First-principles data

Crystal	Space group	System	Functional	Remark	Electronic specific heat coefficient [mJ/(mol K²)]
Al3 Co2 Fe1	P4/mmm	(101) surface plane, 10.7 Å thick film	PBEsol+DMFT	-	34.752
In2 Ti3	R-3m	(10-11) surface plane, 7.8 Å thick film	PBEsol+DMFT	-	21.250
Ni2 S1 Se3	C2/m	2D slab, layer number N = 1	PBEsol+DMFT	-	4.998
La2 Ni1 O2	I4/mmm	-	PBEsol+DMFT	doubtful: the cell's symmetry or starting geometry may have kept it from a lower structure	40.815
Ni1 S1 Se1	P213	(001) surface plane, 8.5 Å thick film	PBEsol+DMFT	-	10.017
B2 NiAl	-	uniaxially strained by -2% along [110]	PBEsol+DMFT	-	1.974
In3 Ni7	C2/m	(100) surface plane, 6.5 Å thick film	PBEsol+DMFT	-	64.56
Pb2HfNbO6	P4/mmm	-	PBEsol+DMFT	-	14.98
Co2Ni2GeSi	P4/mmm	-	PBEsol+DMFT	-	16.992
Co2 Ni1 Ru1	Cm	-	PBEsol+DMFT	-	34.792
Nb1 S1	P-6m2	biaxial ε_∥ = +0.75%, (0001) plane	PBEsol+DMFT	-	3.782
Ni2 Si3 V1	P-4m2	-	PBEsol+DMFT	-	13.872
Ga6 La1 Ni3 Pt1	Amm2	-	PBEsol+DMFT	-	13.01
Co3 W1	R-3m	-	PBEsol+DMFT	-	16.780
Co3 Ir1 Pt1	R3m	-	PBEsol+DMFT	-	63.60
N1 Ti1 V1	P4/nmm	-	PBEsol+DMFT	-	4.413